DFT results

## orthorhombic MgPd3 (Pmmn, orthorhombic)
r2SCAN results
resistivity times mean free path along worst axis: 28.9 ×10⁻¹⁶ Ω m²

## rhombohedral GdTlTe2 (R-3m, rhombohedral)
r2SCAN results
largest spin moment on one atom: 6.784 μB

## monoclinic Cu16Cd7Sn8WTe16S16 (Cm, monoclinic)
HSE06 results
calculated band gap: 0.38 eV

## rhombohedral Co2NiIrGa4 (R-3m, rhombohedral)
r2SCAN results
formation energy: -0.31 eV/atom

## In4Sb3Se (I-42m)
r2SCAN results
phonon-limited resistivity at 300 K: 66.0 μΩ cm

## tetragonal Co2NiRh5 (I4/mmm, tetragonal)
r2SCAN results
unscreened plasma energy of free electrons: 6.39 eV
least unscreened plasma energy over polarisations: 6.31 eV
lowest plasmon: 8.60 eV
plasmonic quality −ε1/ε2 at 633 nm: 0.67
sunlight absorbed by an opaque piece: 23 %
daylight through a 10 nm film: 13 %

## orthorhombic BaBi5 (Cmmm, orthorhombic)
r2SCAN+rVV10 results
states at Fermi level with spin-orbit coupling: 0.60 per eV per atom

## rhombohedral LiLaSe2 (R-3m, rhombohedral)
r2SCAN+rVV10 results
mean electron effective mass: 0.52 m_e